First-principles data

Crystal  Symmetry  Functional  Remark  Result
FeSi-type OsSi  P213  rev-vdW-DF2  -  conventional cell volume (Z = 4) 109.2 Å³
Ca₄MnFeN₄  Cm  MACE-MPA-0 (machine-learned potential)  not the ground state  conventional cell volume (Z = 2) 308.4 Å³
YAlSi₂O₇  C2/m  PBE  -  conventional cell volume 495.4 Å³; number of atoms in the cell 44; volume per atom 11.26 Å³
MgFeIr₂  P4/mmm  r2SCAN  -  conventional cell volume (4 atoms) 56.36 Å³; volume per atom 14.09 Å³
CeEuCoH₆  F4̄3m  r2SCAN  -  conventional cell volume 379.4 Å³; number of formula units Z 4
Ba₂ZrNbO₆  P4/mmm  AM05  -  conventional cell volume (10 atoms) 142.4 Å³
Ni₃Fe  C2/m  PBE  -  conventional cell volume 88.88 Å³; number of formula units Z 2; volume per atom 11.11 Å³
InGa₃PAs₃  P1  r2SCAN  -  conventional cell volume (8 atoms) 187.7 Å³
TiBi₂AlO₆  R3  HSE06  -  conventional cell volume (hexagonal axes, 30 atoms) 355.1 Å³
CuTaO₃  C2/m  r²SCAN+U  -  conventional cell volume (Z = 8) 550.4 Å³; volume per atom 13.76 Å³
SrSe·2H₂O  P4mm  r²SCAN+rVV10  -  conventional cell volume (Z = 1) 96.56 Å³; volume per atom 12.07 Å³
PdPtAgZn  I4/mmm  SevenNet-0 (machine-learned potential)  -  conventional cell volume (16 atoms) 250.2 Å³; volume per atom 15.63 Å³
Zr₄N₃O  Cmmm  HSE06  -  conventional cell volume 190.7 Å³; number of atoms in the cell 16
K2SrTeI2  Ibam  r²SCAN+rVV10  -  conventional cell volume (Z = 8) 1953 Å³
t-PtBi₂  -  PBE  -  conventional cell volume 243.9 Å³; number of atoms in the cell 9
CsIrHBr₆  P1  r²SCAN+rVV10  -  conventional cell volume (Z = 1) 281.8 Å³
MgTiN₂  R3̄m  PET-OMAD-S (machine-learned potential)  -  conventional cell volume (hexagonal axes) 116.2 Å³; number of formula units Z 3
Sr₅CaZn₄  P4/mmm  PBEsol  -  conventional cell volume 313.2 Å³; number of formula units Z 1
Zr₂TiAgO  P4/mmm  r2SCAN  -  conventional cell volume 82.40 Å³; number of atoms in the cell 5; volume per atom 16.48 Å³
Ba₂CuH₄Cl  Ama2  r2SCAN  -  conventional cell volume (Z = 4) 617.3 Å³
HfTa₄C₅  I4/mmm  r2SCAN  -  conventional cell volume (Z = 2) 226.8 Å³; volume per atom 11.34 Å³
Cu15In8GaAl8S32  P-4  r²SCANh  -  conventional cell volume (Z = 1) 1287 Å³
Sr3TaO5  R-3  r2SCAN  -  conventional cell volume (hexagonal axes, 162 atoms) 2642 Å³
GeTe  Cmc2₁  r²SCAN+rVV10  -  conventional cell volume (Z = 4) 214.1 Å³
WReNi2Ir2  P21/m  r2SCAN  -  conventional cell volume (12 atoms) 159.5 Å³
BaSrSnTiO₆  F4̄3m  RPBE  -  conventional cell volume (40 atoms) 551.6 Å³
Mg₃WO₆  P2₁/c  r2SCAN  -  conventional cell volume (Z = 2) 204.0 Å³; volume per atom 10.20 Å³
Ba2PbTiO6  P4/mmm  PBEsol  -  conventional cell volume 143.4 Å³; number of atoms in the cell 10
YAl₃Se₆  P2/m  r²SCAN+rVV10  -  conventional cell volume 541.4 Å³; number of formula units Z 2
Cu₄Mg₂SiGeS₈  Amm2  PBEsol  -  conventional cell volume 599.0 Å³; number of formula units Z 2
MgHg₂Te₃  Cm  PBEsol  -  conventional cell volume 409.0 Å³; number of formula units Z 2; volume per atom 34.09 Å³
Sn₅Se₆  C2/m  vdW-DF-cx  -  conventional cell volume 592.9 Å³; number of formula units Z 2